Computed values

Formula, Symmetry, System, Theory, Remark, Result
cubic C (100) covered by tetragonal HfO2 (001), -, -, r2SCAN+rVV10, -, shortest distance across 1.43 Å; interface dipole -1.02 eV
Li3NbO4 (110)/ErAuSn (110) heterojunction, -, -, r2SCAN+rVV10 with HSE06 band edges, 4f levels left out, valence offset (film less substrate) -4.53 eV; conduction offset (film less substrate) 0.92 eV
CaMgPH, "R-3m, #166", -, MACE-MPA-0 (machine-learned potential), -, lowest optical phonon at the zone centre (negative if imaginary) 115.9 cm⁻¹
CrTiAsO6, "P-31c, #163", temp. 600 K, r2SCAN+U, -, frequency below which heat is carried (50%) 94 cm-1; frequency below which heat is carried (90%) 250 cm-1
LaRh5P3, "Cmcm, #63", -, r2SCAN meta-GGA, -, resistivity times mean free path along worst axis 73.7 ×10⁻¹⁶ Ω m²
ScCrS3, "R-3, #148", -, r2SCAN meta-GGA, -, vibrational free energy (50 K) 44 meV/atom; vibrational free energy (100 K) 42 meV/atom; vibrational free energy (200 K) 31 meV/atom; vibrational free energy (298 K) 9 meV/atom; vibrational free energy (600 K) -97 meV/atom; vibrational free energy (1000 K) -296 meV/atom
WNi4Ag3, "I4/mmm, #139", -, DFT (PBEsol), -, volume 13.3 Å³ per atom
Sc6AlGaO, "P4/nmm, #129", -, r2SCAN meta-GGA, -, density 3.745 g/cm³; mean distance to the nearest neighbour 2.385 Å; lattice constant a 6.210 Å; lattice constant c 8.793 Å
GaPoBr, "P21/c, #14", nickel substitutional on gallium, r2SCAN+rVV10 with HSE06 band edges, further charges may be stable, transition level above valence band (+1/0) 0.16 eV; transition level below conduction band (+1/0) 2.04 eV; transition level above valence band (0/-1) 0.71 eV; transition level below conduction band (0/-1) 1.48 eV; transition level above valence band (-1/-2) 2.19 eV; transition level below conduction band (-1/-2) 0.00 eV
TiRuPt, "Cm, #8", -, r2SCAN meta-GGA, -, volume 14.7 Å³ per atom
RhAu2Zn, "P4/mmm, #123", -, r2SCAN meta-GGA, -, reflectance (450 nm) 50 %; reflectance (550 nm) 50 %; reflectance (633 nm) 53 %; reflectance (650 nm) 54 %
NaLi2BiI6, R3, -, HSE06 hybrid DFT, -, lowest optical phonon at the zone centre (negative if imaginary) 34.74 cm⁻¹
SrScHfPt2, -, "thin film exposing the (100) face, thickness ≈ 9 Å, Ir substituted for the outermost Pt", DFT (PBEsol), -, work function 3.33 eV
Te2SO7, Pmn21, self-trapped electron, r2SCAN+rVV10, "The perfect crystal gains by a distortion that a defect or a carrier set off in another calculation, so it is probably unstable at 0 K, and these numbers are for the undistorted form", trapping energy 1.14 eV; level below conduction band 3.03 eV; distortion energy 1.89 eV; hopping barrier 0.48 eV
Ca3LaCr2Ti2O12, "P1, #1", -, r2SCAN+U, -, distance to the next valence band of its spin 0.06 eV
Ag5GaAl2, "Pbam, #55", -, r2SCAN meta-GGA, -, quadrupole coupling size (Al) 1.32 MHz; highest NQR line (Al) 0.352 MHz
KCdInAs2, "Pnma, #62", -, HSE06+D3, -, theoretical band gap 0.39 eV
Rh0.375Cd0.625Se, "P63mc, #186", random solid solution, r2SCAN+rVV10, "The cell didn't keep the structure that is given, since its atoms moved up to 0.9 Å from their sites, so its values are those of a distorted form", formation energy -0.39 eV per atom
Ba3TiS5, "I4/mcm, #140", -, r2SCAN+rVV10, -, elastic constant (C11) 67.6 GPa; elastic constant (C12) 24.6 GPa; elastic constant (C13) 35.3 GPa; elastic constant (C33) 79.3 GPa; elastic constant (C44) 34.7 GPa; elastic constant (C66) 27.5 GPa
TaAuAl, I4mm, -, r2SCAN meta-GGA, -, mean Bader charge (Ta) 0.31 e; mean Bader charge (Au) -1.48 e; mean Bader charge (Al) 1.17 e
Bi4O4Se3, "Amm2, #38", positive charge carriers (holes), r2SCAN with spin–orbit coupling, "The undoped crystal's own electrons and holes change the coefficient by 10 μV/K or more up to 10¹⁹ per cm³ at 600 K and up to 10¹⁹ at 900 K, and the second set's often at heavier doping and lower temperature too. Those values hang on the gap, and on giving electrons and holes the same relaxation time. r2SCAN usually makes a gap too narrow. HSE06 gives these bands a gap of 0.71 eV", highest power factor over relaxation time (300 K) 8.8 ×10¹⁰ W/(m K² s); highest power factor over relaxation time (600 K) 16 ×10¹⁰ W/(m K² s); highest power factor over relaxation time (900 K) 21 ×10¹⁰ W/(m K² s)
Cd5TeS4, I-4m2, "In on Cd's site, site 4e at 0 0 0.19", r2SCAN+rVV10 with HSE06 band edges, -, transition level above valence band (+1/0) 1.36 eV; transition level below conduction band (+1/0) 0.02 eV
crystalline Mo3W on amorphous Al2O3 with 7 O/nm² between them, -, -, r2SCAN with HSE06 band edges, a learned potential made the glass; doubtful, hole barrier 3.166 eV
Ca8AgN4, "I4/m, #87", -, r2SCAN meta-GGA, "metallic, and in good metals electrons carry most of the heat", bulk over shear modulus 2.16; longitudinal sound speed 5.28 km/s; transverse sound speed 2.83 km/s; mean sound speed 3.16 km/s; Debye temperature 338 K; minimum lattice thermal conductivity 0.79 W/(m K)
MnFePt2Ni4, "C222, #21", -, DFT (PBEsol), -, volume 12.0 Å³ per atom
NaCaLaCl6, "P-31c, #163", -, r2SCAN+rVV10 shifted to the HSE06 gap, -, refractive index at long wavelengths 1.67; electronic permittivity 2.78; refractive index at 589 nm 1.69; birefringence at long wavelengths 0.034; birefringence at 589 nm 0.036; Abbe number 45
TaW2TcS8, "Cmcm, #63", -, HSE06+D3, -, formation energy -0.99 eV per atom
Eu3Pt7B2, R-3m, -, r2SCAN meta-GGA, "metallic, and in good metals electrons carry most of the heat", bulk over shear modulus 2.26; longitudinal sound speed 4.04 km/s; transverse sound speed 2.13 km/s; mean sound speed 2.38 km/s; Debye temperature 276 K; minimum lattice thermal conductivity 0.70 W/(m K)
BaCa3S4, "P4/mmm, #123", -, DFT-LDA, -, lowest optical phonon at the zone centre (negative if imaginary) 60.30 cm⁻¹
Ba(NH3)2Br2, "R-3m, #166", -, r2SCAN with spin–orbit coupling, -, valence spin splitting 0.00 meV; valence spin splitting coefficient α 0.00 eV Å; conduction spin splitting 0.00 meV; conduction spin splitting coefficient α 0.00 eV Å
TlAuCl4, C2/c, -, r2SCAN+rVV10, -, nearest neighbours (Au–Cl) 2.29 Å; nearest neighbours (Tl–Cl) 3.29 Å
TbB4, "P4/mbm, #127", -, vdW-DF3-opt2, -, isotropic shear modulus 149 GPa; isotropic Young's modulus 354 GPa; isotropic Poisson's ratio 0.183; elastic constant C11 455 GPa; elastic constant C12 82.4 GPa; elastic constant C13 40.0 GPa